Simulation summary

1. hexagonal delafossite YCuO2: HSE06 calculated Eg^dir 4.07 eV, ρ 5.00 g/cm3, decomposition energy (negative if stable) -16 meV per atom
2. BeGeP2 (space group I-42d): HSE06 calculated Eg^dir 1.90 eV
3. Sr2I3Br (space group P2_1): HSE06 calculated Eg^dir 4.90 eV, calculated electronic band gap Eg with SOC included 4.58 eV
4. Cs2NiO2 (space group Immm), NM calculation: r2SCAN+rVV10 calculated Eg^dir 0.88 eV
5. BaB2O3F2 (space group C2): HSE06 calculated Eg^dir 8.19 eV, ρ 4.54 g/cm3, decomposition energy (negative if stable) 49 meV per atom
6. SbCNCl6 (space group Cmc2_1): r2SCAN+D4 calculated Eg^dir 2.49 eV
7. Li3BN2 (space group P2_1/c): r2SCANh calculated Eg^dir 4.85 eV, ρ 1.79 g/cm3, decomposition energy (negative if stable) -201 meV per atom [expt.: density = 1.74 g/cm³ (β, monoclinic, experimental density)]
8. RbInH4 (space group I41/a): HSE06 calculated Eg^dir 5.47 eV
9. LiMg2HgF6 (space group R-3): HSE06 calculated Eg^dir 4.90 eV
10. WBr2Cl4 (space group C2/m): HSEsol calculated Eg^dir 2.20 eV, ρ 3.91 g/cm3, decomposition energy (negative if stable) 2 meV per atom
11. WB2Se2S2 (space group P3m1): rev-vdW-DF2 calculated Eg^dir 2.10 eV
12. AcScO3 (space group R-3c): HSE06 calculated Eg^dir 5.74 eV